DFT results

r²SCAN gives tetragonal Nb$_{2}$RuB$_{2}$ (P4/mnc, #128) an energy above hull (E$_{hull}$) of 33 meV per atom, a crystal binding energy relative to isolated atoms of 7.00 eV atom⁻¹, a DOS at E$_{F}$ of 0.54 per eV per atom, a band-structure Sommerfeld coefficient γ$_{band}$ of 6.40 mJ/(mol K²) and a ρ$_{calc}$ of 8.64 g cm⁻³.
r²SCAN gives tetragonal Sr$_{2}$CuN$_{2}$ (I4/mmm, #139) an energy above hull (E$_{hull}$) of 42 meV per atom, a crystal binding energy relative to isolated atoms of 3.98 eV atom⁻¹, a DOS at E$_{F}$ of 0.43 per eV per atom, a band-structure Sommerfeld coefficient γ$_{band}$ of 5.05 mJ/(mol K²) and a ρ$_{calc}$ of 4.85 g cm⁻³.
r²SCAN predicts that Y3Cu4Zn2 (Amm2) has an energy above hull (E$_{hull}$) of 24 meV per atom, a crystal binding energy relative to isolated atoms of 3.72 eV atom⁻¹, a DOS at E$_{F}$ of 0.64 per eV per atom, a band-structure Sommerfeld coefficient γ$_{band}$ of 13.68 mJ/(mol K²) and a ρ$_{calc}$ of 6.59 g cm⁻³.
r²SCAN predicts that monoclinic MgGa$_{6}$Al$_{3}$ (P2$_{1}$/m, #11) has an energy above hull (E$_{hull}$) of 103 meV per atom, a crystal binding energy relative to isolated atoms of 2.90 eV atom⁻¹, a DOS at E$_{F}$ of 0.38 per eV per atom, a band-structure Sommerfeld coefficient γ$_{band}$ of 9.0 mJ/(mol K²) and a ρ$_{calc}$ of 5.06 g cm⁻³.
r2SCAN+rVV10 predicts that LaRhBi2 (C2/c) has an energy above hull (E$_{hull}$) of 50 meV per atom, a crystal binding energy relative to isolated atoms of 4.49 eV atom⁻¹, a DOS at E$_{F}$ of 0.59 per eV per atom, a band-structure Sommerfeld coefficient γ$_{band}$ of 5.52 mJ/(mol K²), a ρ$_{calc}$ of 10.29 g cm⁻³ and an E$_{form}$ (SOC) of -0.670 eV atom⁻¹.
r²SCAN gives orthorhombic Ho-Fe-Sn compound HoFe6Sn6 (Immm, no. 71) an energy above hull (E$_{hull}$) of 64 meV per atom, a DOS at E$_{F}$ of 0.38 per eV per atom, a band-structure Sommerfeld coefficient γ$_{band}$ of 11.6 mJ/(mol K²), a ρ$_{calc}$ of 8.89 g cm⁻³ and a total magnetization excluding 4f moments of 0.00 μB per formula unit.
r²SCAN gives ZrNi2Zn3 (P6/mmm) an energy above hull (E$_{hull}$) of 0.0 meV per atom, a crystal binding energy relative to isolated atoms of 3.59 eV atom⁻¹, a DOS at E$_{F}$ of 0.73 per eV per atom, a band-structure Sommerfeld coefficient γ$_{band}$ of 10.26 mJ/(mol K²) and a ρ$_{calc}$ of 8.01 g cm⁻³.
r²SCAN gives orthorhombic ordered Ba$_{0.5}$Ca$_{0.5}$Zn$_{2}$ (Immm, #71) an energy above hull (E$_{hull}$) of 52 meV per atom, a crystal binding energy relative to isolated atoms of 1.89 eV atom⁻¹, a DOS at E$_{F}$ of 0.62 per eV per atom, a band-structure Sommerfeld coefficient γ$_{band}$ of 4.41 mJ/(mol K²) and a ρ$_{calc}$ of 4.87 g cm⁻³.
r²SCAN predicts that monoclinic Sc$_{4}$AsSe$_{2}$S (P2/m, #10) has an energy above hull (E$_{hull}$) of 28 meV per atom, a crystal binding energy relative to isolated atoms of 5.24 eV atom⁻¹, a DOS at E$_{F}$ of 0.48 per eV per atom, a band-structure Sommerfeld coefficient γ$_{band}$ of 9.12 mJ/(mol K²) and a ρ$_{calc}$ of 4.67 g cm⁻³.
r2SCAN+rVV10 predicts that monoclinic BaAu$_{2}$Sb$_{2}$ (P2$_{1}$/m, #11) has an energy above hull (E$_{hull}$) of 0.0 meV per atom, a crystal binding energy relative to isolated atoms of 3.76 eV atom⁻¹, a DOS at E$_{F}$ of 0.37 per eV per atom, a band-structure Sommerfeld coefficient γ$_{band}$ of 4.30 mJ/(mol K²), a ρ$_{calc}$ of 9.80 g cm⁻³ and an E$_{form}$ (SOC) of -0.672 eV atom⁻¹.
r²SCAN predicts that Na3Cd2PdO6 (C2/m) has an energy above hull (E$_{hull}$) of 22 meV per atom, a crystal binding energy relative to isolated atoms of 3.43 eV atom⁻¹, a DOS at E$_{F}$ of 0.55 per eV per atom, a band-structure Sommerfeld coefficient γ$_{band}$ of 15.7 mJ/(mol K²) and a ρ$_{calc}$ of 5.64 g cm⁻³.
r²SCAN predicts that triclinic VWIr$_{3}$ (P$\bar{1}$, #2) has an energy above hull (E$_{hull}$) of 93 meV per atom, a crystal binding energy relative to isolated atoms of 7.17 eV atom⁻¹, a DOS at E$_{F}$ of 0.74 per eV per atom, a band-structure Sommerfeld coefficient γ$_{band}$ of 8.70 mJ/(mol K²), a ρ$_{calc}$ of 18.8 g cm⁻³ and an E$_{form}$ (SOC) of -0.369 eV atom⁻¹.
r²SCAN gives tetragonal WNi$_{2}$Rh (I$\bar{4}$m2, #119) an energy above hull (E$_{hull}$) of 19 meV per atom, a crystal binding energy relative to isolated atoms of 5.81 eV atom⁻¹, a DOS at E$_{F}$ of 0.63 per eV per atom, a band-structure Sommerfeld coefficient γ$_{band}$ of 5.92 mJ/(mol K²), a ρ$_{calc}$ of 13.42 g cm⁻³ and an E$_{form}$ (SOC) of -0.126 eV atom⁻¹.
r2SCAN+rVV10 gives monoclinic Ba$_{2}$InSbAs (P2$_{1}$/m, #11) an energy above hull (E$_{hull}$) of 93 meV per atom, a crystal binding energy relative to isolated atoms of 3.61 eV atom⁻¹, a DOS at E$_{F}$ of 0.51 per eV per atom, a band-structure Sommerfeld coefficient γ$_{band}$ of 6.05 mJ/(mol K²), a ρ$_{calc}$ of 5.35 g cm⁻³ and an E$_{form}$ (SOC) of -1.025 eV atom⁻¹.
r²SCAN predicts that hexagonal Y$_{3}$PdAl$_{3}$Si$_{2}$ (P$\bar{6}$2m, #189) has an energy above hull (E$_{hull}$) of 0.0 meV per atom, a crystal binding energy relative to isolated atoms of 4.91 eV atom⁻¹, a DOS at E$_{F}$ of 0.37 per eV per atom, a band-structure Sommerfeld coefficient γ$_{band}$ of 7.92 mJ/(mol K²) and a ρ$_{calc}$ of 4.86 g cm⁻³.
r²SCAN predicts that tetragonal Pd$_{5}$Ag$_{4}$ (I4/mmm, #139) has an energy above hull (E$_{hull}$) of 10 meV per atom, a crystal binding energy relative to isolated atoms of 3.61 eV atom⁻¹, a DOS at E$_{F}$ of 0.46 per eV per atom, a band-structure Sommerfeld coefficient γ$_{band}$ of 9.81 mJ/(mol K²) and a ρ$_{calc}$ of 11.21 g cm⁻³.